Calculated properties

| crystal | symmetry | theory | result |
|---|---|---|---|
| Sc6CoSb2 | P-62m | r2SCAN | on-site magnetic moment m_Co 1.08 Bohr magnetons |
| Sr8ZnSn2 | C2/m | r2SCAN | on-site magnetic moment m_Zn -0.22 Bohr magnetons |
| CrCuBaTe3 | No. 63 | r²SCAN+rVV10 | on-site magnetic moment m_Cu -0.04 Bohr magnetons; on-site magnetic moment m_Cr 3.38 Bohr magnetons |
| Sn6Co4La | No. 121 | r2SCAN | on-site magnetic moment m_Co 0.64 Bohr magnetons |
| URb2F6 | No. 71 | r²SCAN+U | on-site magnetic moment m_U 1.68 Bohr magnetons |
| PaSc2Li2Se6 | No. 12 | r2SCAN | on-site magnetic moment m_Pa 0.95 Bohr magnetons |
| Ga2ZnBa8 | No. 12 | r2SCAN | on-site magnetic moment m_Zn -0.22 Bohr magnetons; on-site magnetic moment m_Ga -0.11 Bohr magnetons |
| Pt2CoTi | No. 139 | r2SCAN | on-site magnetic moment m_Ti -0.23 Bohr magnetons; on-site magnetic moment m_Co 1.95 Bohr magnetons; on-site magnetic moment m_Pt 0.13 Bohr magnetons |
| NiBr3 | No. 148 | r²SCAN+U+rVV10 | on-site magnetic moment m_Ni 1.38 Bohr magnetons; on-site magnetic moment m_Br -0.09 Bohr magnetons |
| Fe8GaGe2 | Immm | r2SCAN | on-site magnetic moment m_Ga -0.12 Bohr magnetons; on-site magnetic moment m_Ge -0.11 Bohr magnetons |
| Cu3Pt12Mn | No. 123 | r2SCAN | on-site magnetic moment m_Mn 4.07 Bohr magnetons |
| HfPu2Rb3Te6 | No. 12 | r²SCAN+rVV10 | on-site magnetic moment m_Pu 5.22 Bohr magnetons; on-site magnetic moment m_Hf 0.13 Bohr magnetons |
| Zn4CoTi5 | No. 123 | r2SCAN | on-site magnetic moment m_Co 1.45 Bohr magnetons |
| Pt7Ni2Co2 | No. 2 | r2SCAN | on-site magnetic moment m_Co 2.22 Bohr magnetons; on-site magnetic moment m_Ni 1.05 Bohr magnetons |
| Sr2CeUO6 | P21/c | r²SCAN+U | on-site magnetic moment m_Ce 0.94 Bohr magnetons; on-site magnetic moment m_U -0.90 Bohr magnetons |
| Co2RaP2 | No. 139 | r2SCAN | on-site magnetic moment m_Co 0.57 Bohr magnetons |
| Nb5EuK2O15 | No. 55 | r2SCAN | on-site magnetic moment m_Eu 6.09 Bohr magnetons |
| GaRuMo6 | No. 200 | r2SCAN | on-site magnetic moment m_Mo 0.08 Bohr magnetons; on-site magnetic moment m_Ru 0.45 Bohr magnetons |
| Na4Y3MnS8 | R-3m | r2SCAN | on-site magnetic moment m_Mn 4.00 Bohr magnetons |
| CoFe2 | No. 164 | r2SCAN | on-site magnetic moment m_Fe 2.84 Bohr magnetons; on-site magnetic moment m_Co 2.03 Bohr magnetons |
| NpBaK2F8 | No. 119 | r2SCAN | on-site magnetic moment m_Np 2.65 Bohr magnetons |
| TiRbCs2F6 | No. 2 | r²SCAN+U | on-site magnetic moment m_Ti 0.71 Bohr magnetons |
| Co7B3 | No. 186 | r2SCAN | on-site magnetic moment m_B -0.08 Bohr magnetons |
| CsNa2TiCl6 | P1 | r²SCAN+U+rVV10 | on-site magnetic moment m_Ti 0.84 Bohr magnetons |
| Ru4ScY | No. 216 | r2SCAN | on-site magnetic moment m_Y -0.04 Bohr magnetons; on-site magnetic moment m_Sc -0.08 Bohr magnetons; on-site magnetic moment m_Ru 0.20 Bohr magnetons |
| UPt3Cs2Se6 | No. 69 | r²SCAN+rVV10 | on-site magnetic moment m_U 1.91 Bohr magnetons |
| Pu3K3SbSe8 | No. 166 | r²SCAN+rVV10 | on-site magnetic moment m_Pu 4.62 Bohr magnetons |
| RuPbF6 | No. 2 | r2SCAN | on-site magnetic moment m_Ru 1.17 Bohr magnetons |
| PtCo4Ti | No. 216 | r2SCAN | on-site magnetic moment m_Ti -0.75 Bohr magnetons; on-site magnetic moment m_Co 1.90 Bohr magnetons; on-site magnetic moment m_Pt 0.24 Bohr magnetons |
| Rb3CrO8 | No. 121 | r2SCAN | on-site magnetic moment m_Cr 1.05 Bohr magnetons |
| Bi2PuO6 | Immm | r2SCAN | on-site magnetic moment m_Bi -0.04 Bohr magnetons; on-site magnetic moment m_Pu 2.84 Bohr magnetons |
| Fe2Mo Laves phase | No. 194 | r2SCAN | on-site magnetic moment m_Mo 0.15 Bohr magnetons |